Calculated properties

Formula, Space group, Theory, Remark, Bulk/shear modulus ratio, v_l [km s⁻¹], Speed of sound (transverse waves) [km s⁻¹], v_m [km s⁻¹], Characteristic Debye temperature Θ [K], "κ_ph,min [W/mK]"
CaPdGa2Al, Imm2, r²SCAN, "metallic, and in good metals electrons carry most of the heat", 2.37, 4.78, 2.48, 2.78, 309, 0.76
MnPrGe, P4/nmm, r²SCAN, "metallic, and in good metals electrons carry most of the heat", 1.42, 4.61, 2.78, 3.08, 326, 0.72
TaBa4P4, P42/nmc, r2SCAN+rVV10, "metallic, and in good metals electrons carry most of the heat", 2.51, 3.70, 1.89, 2.12, 198, 0.41
C15H24CrN3, R3, r2SCAN+rVV10, -, 2.03, 3.82, 2.08, 2.32, 338, 1.1
Y6Zn23, Fm-3m, r²SCAN, "metallic, and in good metals electrons carry most of the heat", 1.78, 4.65, 2.64, 2.93, 339, 0.83
Ta3Nb3W2, Pmmm, r²SCAN, "metallic, and in good metals electrons carry most of the heat", 4.12, 4.50, 1.93, 2.18, 250, 0.69
Cu8Sc3Y, P3m1, r²SCAN, "metallic, and in good metals electrons carry most of the heat", 2.50, 5.03, 2.57, 2.88, 345, 0.92
ZnPd3Mg4, P4/mmm, r²SCAN, "metallic, and in good metals electrons carry most of the heat", 2.50, 4.64, 2.37, 2.66, 314, 0.82
Au2AgCuMg2Sc2, P-4m2, r²SCAN, "metallic, and in good metals electrons carry most of the heat", 2.53, 4.23, 2.15, 2.41, 275, 0.70
Al8Fe9Sc2, R-3m, r²SCAN, "metallic, and in good metals electrons carry most of the heat", 1.35, 6.96, 4.25, 4.69, 579, 1.5
Al10Mn, Fd-3m, r²SCAN, "metallic, and in good metals electrons carry most of the heat", 1.93, 6.92, 3.83, 4.27, 499, 1.3
ScCu5Zn2, P4/mmm, r²SCAN, "metallic, and in good metals electrons carry most of the heat", 2.86, 4.82, 2.36, 2.65, 333, 0.95